Task: estimate the r2SCAN result for the v_{S}-C_{S} complex in 2H-molybdenum disulphide (P63/mmc).
Answer: energy of the lowest-lying structure found with net charge -2 and pair distance 4.77 Å, referenced to the closest pair 0.57 eV

Q: What does HSE06 give for C2H2BNF4 (P21)?
A: The computed VBM–CBM gap is 7.92 eV.

Task: estimate the r²SCAN+rVV10 with HSE06 band edges result for Li3PO4(010) with an Ag(111) overlayer.
Answer: Schottky barrier to the conduction band 4.54 eV

Task: estimate the r2SCAN result for titanium aluminum oxide (Ti3AlO) (Cmcm).
Answer: ratio of absorption cross-section to particle volume for a small sphere suspended in water at wavelengths of 400 to 700 nm 15 μm²/μm³ and ratio of absorption cross-section to particle volume for a small sphere suspended in water at wavelengths of 700 to 1350 nm 5.8 μm²/μm³

Task: estimate the rVV10 result for NiTeBr (R3m) (fixed RhTeBr cell).
Answer: computed VBM–CBM gap 0.00 eV

Task: estimate the PBEsol result for In_{Al} in ScW2Al4 intermetallic (I4/mmm) (1 out of 16).
Answer: ΔE_sub 0.98 eV

Task: estimate the r²SCAN+rVV10 result for barium tin phosphide (BaSn2P2) (P42mc).
Answer: computed VBM–CBM gap 1.09 eV

Q: What does r²SCAN+SOC give for MgV2O2F8 (C2/m)?
A: The valence-band spin splitting is 0.00 meV, the k-linear spin-splitting coefficient of the valence band is 0.00 eV Å, the SOC-induced conduction-band spin splitting is 0.00 meV and the conduction-band spin-splitting constant α is 0.00 eV Å.

Q: What does r²SCAN+rVV10 give for Sr4Al6O13 (I-43m)?
A: The density ρ is 3.24 g/cm³, the decomposition energy (negative if stable) is 54 meV atom⁻¹ and the cohesive energy (E_coh) is 6.21 eV/atom.

Task: estimate the r2SCAN result for zinc-blende beryllium sulphide (F-43m) (temp. 300 K).
Answer: median MFP of heat-carrying phonons 150 nm, median vg of heat-carrying phonons 4.9 km s⁻¹ and median relaxation time of heat-carrying phonons 28 ps

Task: estimate the PBEsol result for zirconium gallium carbide (Zr2GaC) (R-3m).
Answer: heat of formation -0.80 eV/atom

Task: estimate the r2SCAN result for BaZn2F7 (P21/c).
Answer: magnetization 0.089 T and Fermi-level spin polarization -100 %

Task: estimate the r²SCAN+SOC result for LiYCr2O8 (I-4m2).
Answer: valence-band spin splitting 0.00 meV and SOC-induced conduction-band spin splitting 0.00 meV

Q: What does r2SCAN give for Y6Pd2Zn (Immm)?
A: The ρλ product along the least favorable axis is 39.9 ×10⁻¹⁶ Ω m².

Task: estimate the HSE06 result for CoGaBrCl4 (P-1).
Answer: computed VBM–CBM gap 3.90 eV

Q: What does r2SCAN give for Ba5SrAg3 intermetallic (C2/m)?
A: The ρλ product along the least favorable axis is 41.4 ×10⁻¹⁶ Ω m².